formula & symmetry & case & functional & remark & result & measured \\
\hline
NbHfCa$_2$As$_4$ & P2/m, No. 10 & - & r2SCAN & - & unsigned quadrupole coupling constant (QCC) of Nb 33.2 MHz; highest zero-field quadrupole resonance frequency of the Nb nuclei 5.31 MHz & - \\
CoMnCrGe & F$\bar{4}$3m, No. 216 & - & r2SCAN & - & shear modulus μ 75.2 GPa; modulus of elasticity 188 GPa; Poisson ratio 0.25; ρ$_{calc}$ 7.82 g/cm^3; inverse volume compressibility 123 GPa; universal anisotropy index A^U 1.6 & - \\
Al$_2$Ru$_3$Mn & Cmmm, No. 65 & - & r2SCAN & - & intraband plasma frequency 4.52 eV; v$_F$,rms 4.54 ×10⁵ m/s; product of resistivity and mean free path 12.6 ×10⁻¹⁶ Ω m²; minimum plasma energy ħω_p 3.48 eV; plasma frequency along the direction where it is highest 5.61 eV; figure of merit ρλ along the optimal transport axis 8.36 ×10⁻¹⁶ Ω m² & - \\
β-gallium(II) sulfide & P6$_3$/mmc, No. 194 & under 2 GPa & rev-vdW-DF2 & - & computed energy gap 1.24 eV & GaS (P63/mmc) at ambient pressure: band gap = 2.5 eV \\
ordered In$_{0.25}$Al$_{0.75}$P$_{0.25}$As$_{0.75}$ & Pmm2, No. 25 & under uniaxial strain of -2% in the [010] direction & r2SCAN & without LO-TO splitting & highest optical phonon frequency at Γ 428 cm^-1 & - \\
tetragonal CuInS$_2$(110)/tetragonal AlInP$_2$(100) [zincblende (110)] heterostructure & - & - & r2SCAN+rVV10 with HSE06 band edges & - & hole barrier from the film into the substrate -0.00255 eV; electron barrier from the substrate into the film -1.00 eV & - \\
defect chalcopyrite zinc gallium selenide & I$\bar{4}$, No. 82 & Ga-site vacancy ($\mathrm{V_{Ga}}$), 2b site (0, 0, 0.5) & r2SCAN with HSE06 band edges & further charges may be stable & (3+/2+) CTL above the VBM 0.10 eV; (3+/2+) CTL below the CBM 2.41 eV; (2+/+) CTL above the VBM 0.55 eV; (2+/+) CTL below the CBM 1.97 eV; (+/−) CTL above the VBM 0.77 eV; (+/−) CTL below the CBM 1.75 eV & - \\
AlAu$_2$Ca & Pnma, No. 62 & - & r2SCAN & - & Re(ε) at 633 nm -4.1; imaginary permittivity ε″ at 633 nm 17 & - \\
MoAlZnO$_4$ & Cmcm, No. 63 & - & HSE06 & - & computed energy gap 2.62 eV & - \\
Al$_4$PtNi & P4/mmm, No. 123 & 1:1 superlattice & MACE-MPA-0 (machine-learned potential) & - & atomic volume 16.4 Å^3/atom & - \\
LaSiBO5 & P31 & - & HSE06 & - & computed energy gap 7.22 eV & - \\
CeCaLi$_6$O$_6$ & P$\bar{3}$1c, No. 163 & - & r2SCAN shifted to the HSE06 gap & - & direct absorption onset at α = 1 μm⁻¹ 4.71 eV; computed optical absorption onset relative to E$_g$ 0.19 eV; direct absorption onset at α = 10 μm⁻¹ 5.03 eV; direct absorption coefficient at 589 nm 0.00 per μm; ideal solar cell efficiency for a 0.5 μm thick absorber with direct absorption only 0.0 % & - \\
TlPdNd & P$\bar{6}$2m, No. 189 & - & r2SCAN & - & DOS(E$_F$) 0.74 per eV per atom & - \\
AlN$_3$H$_9$Cl$_3$ & P$\bar{1}$, No. 2 & - & r2SCAN with spin–orbit coupling & - & r2SCAN+SOC band gap 5.67 eV & - \\
C$_{26}$H$_{30}$N$_8$NiS$_4$ & P$\bar{1}$, No. 2 & - & HSE06 & - & computed E$_g$^dir 2.37 eV; computed band gap including spin-orbit coupling 2.36 eV & - \\
Cd2ZnSe3 & Cc & - & LDA & doubtful: it includes the strain energy of another functional's geometry & enthalpy of formation -0.56 eV per atom & - \\
Y5AuTe4 & P-1 & elements: metals & r2SCAN & - & lowest antisite pair formation energy 0.74 eV & - \\
Hf$_3$Sr$_2$O$_8$ & C2/m, No. 12 & O-site vacancy ($\mathrm{V_{O}}$), most favourable growth environment for this defect, position 4i, (x, y, z) = (0.4, 0, 0.54) & r2SCAN with HSE06 band edges & further charges may be stable & defect formation energy at mid-gap -0.39 eV & - \\
Ba$_2$SrAs$_2$O$_8$ & R$\bar{3}$m, No. 166 & - & r2SCAN & - & net magnetic moment μ 0.00 μB/atom & - \\
Hf5Sb3 & Fmmm & neutral H interstitial, 32-atom cell & PBEsol & - & electronic density of states near the Fermi level (within about 0.4 eV) 0.447 states/eV per atom & - \\
ZrNbB2 & Amm2 & - & r2SCAN & - & shear modulus μ 173 GPa; modulus of elasticity 410 GPa; Poisson ratio 0.19; ρ$_{calc}$ 6.86 g/cm^3; inverse volume compressibility 217 GPa; universal anisotropy index A^U 0.22 & - \\
Zn$_3$CrZr$_4$ & P4/mmm, No. 123 & - & r2SCAN & - & bulk modulus B 107 GPa & - \\
Cu$_2$Pt$_3$Ni & P4/mmm, No. 123 & - & r2SCAN with spin–orbit coupling & - & orbital moment μ$_L$ of Cu for spins parallel to the c axis -0.003 μB; m$_L$(Cu) with spins along the a direction -0.007 μB & - \\
W$_5$V$_3$ & P4/mmm, No. 123 & - & r2SCAN & - & C11 454 GPa; C12 181 GPa; C13 183 GPa; C33 462 GPa; C44 78.9 GPa; C66 81.8 GPa & - \\